formula, symmetry, case, theory, result
NbPtSi on ZnO(000-1), -, -, DFT (r2SCAN), interfacial energy 1.44 J/m²
lanthanum indate, P6_3cm, -, DFT (r2SCAN), square of the largest thickness-shear coupling factor k 0.3 %; largest effective transverse piezoelectric coefficient of a clamped film 0.23 C/m2; maximum thin-film energy harvesting figure of merit 0.4 GPa
Tl4AtCl3, Cmmm, -, r2SCAN shifted to the HSE06 gap with spin–orbit coupling, refractive index n (λ → ∞) 2.34; optical dielectric constant 5.48; real part of the complex refractive index at 589 nm 2.65; Δn(λ → ∞) 0.024; birefringence Δn at 589 nm 0.080; optical absorption edge at 1 μm⁻¹ (direct transitions only) 2.11 eV
KPrS2, R-3m, 300 K, r2SCAN+rVV10, κL 4.4 W m⁻¹ K⁻¹; monoisotopic lattice thermal conductivity 4.4 W m⁻¹ K⁻¹; κL at 100 nm grain size 3.2 W m⁻¹ K⁻¹; phononic thermal diffusivity 3.1 mm²/s; volumetric heat capacity at constant volume 1.40 MJ/(m³ K); anharmonic phonon line width in % of frequency (heat-capacity-weighted average) 1.5
GdAu2Zn3, P6/mmm, -, DFT (r2SCAN), ε2 at 3 eV excluding the intraband (Drude) term 11; ε2 at 5 eV excluding the intraband (Drude) term 8.0
Fm-3m HoTe(100) on Pmc21 ScAlN2(010) [wurtzite (10-10)], -, -, r2SCAN+rVV10, shortest distance across the interface 2.23 Å; interface dipole potential 1.64 eV
KFe2(HSeO3)(SeO3)3, P2, -, r2SCAN+U, "K/G 1.71; P-wave velocity VP 4.49 km/s; transverse acoustic velocity 2.58 km/s; average acoustic velocity 2.86 km/s; Debye temperature (ΘD) 353 K; κph,min 0.92 W m⁻¹ K⁻¹"
ZrTaAg, P4/nmm, -, DFT (r2SCAN), compression modulus 136 GPa